When CuNiS2 [Cmc21] is calculated with hybrid DFT (HSE06), the theoretical Eg^dir is 0.73 eV. When Pb3O4 [P42/mbc] is calculated with r2SCAN+D3, the theoretical Eg^dir is 1.62 eV. We ran hybrid DFT (HSE06) on Mn2Th3N6 [I4/mmm] and found that its theoretical Eg^dir is 0.77 eV. When AgAlSeS [Cc] is calculated with hybrid DFT (HSE06), the theoretical Eg^dir is 2.68 eV, the theoretical band-gap energy (incl. SOC) is 2.66 eV, the ρ is 4.43 g/cc and the energy above the convex hull of competing phases is 4 meV atom⁻¹.